Calculated properties

Ga<sub>2</sub>Mg<sub>2</sub>S<sub>4</sub>Se (space group P-3m1, #164), 600 K / r2SCAN+rVV10 / κ<sub>ph</sub>: 4.3 W/(m K) / phonon thermal conductivity of the isotopically pure crystal: 4.4 W/(m K) / κ<sub>lat</sub> (grain size 100 nm): 3.3 W/(m K) / thermal diffusivity of the lattice: 2.2 mm²/s / C<sub>V</sub> per unit volume: 1.96 MJ/(m³ K) / C<sub>v</sub>-weighted anharmonic phonon linewidth as % of frequency: 3.6
GeP<sub>4</sub>SnZn<sub>2</sub> (space group I-4, #82), 300 K / r2SCAN / κ<sub>ph</sub>: 32 W/(m K) / phonon thermal conductivity of the isotopically pure crystal: 36 W/(m K) / κ<sub>lat</sub> (grain size 100 nm): 9.0 W/(m K) / thermal diffusivity of the lattice: 19 mm²/s / C<sub>V</sub> per unit volume: 1.73 MJ/(m³ K) / C<sub>v</sub>-weighted anharmonic phonon linewidth as % of frequency: 0.63
Ca<sub>2</sub>GaGeN (space group P2<sub>1</sub>/m, #11), 600 K / r2SCAN / κ<sub>ph</sub>: 1.8 W/(m K) / phonon thermal conductivity of the isotopically pure crystal: 1.9 W/(m K) / κ<sub>lat</sub> (grain size 100 nm): 1.4 W/(m K) / thermal diffusivity of the lattice: 0.93 mm²/s / C<sub>V</sub> per unit volume: 1.99 MJ/(m³ K) / C<sub>v</sub>-weighted anharmonic phonon linewidth as % of frequency: 5.2
Ge<sub>3</sub>Mo<sub>5</sub> (space group I4/mcm, #140), 300 K / r2SCAN (remark: metallic, and in good metals electrons carry most of the heat; the lattice part leaves out scattering by electrons, so may be too high) / κ<sub>ph</sub>: 8.0 W/(m K) / phonon thermal conductivity of the isotopically pure crystal: 8.7 W/(m K) / κ<sub>lat</sub> (grain size 100 nm): 5.6 W/(m K) / thermal diffusivity of the lattice: 3.1 mm²/s / C<sub>V</sub> per unit volume: 2.57 MJ/(m³ K) / C<sub>v</sub>-weighted anharmonic phonon linewidth as % of frequency: 0.70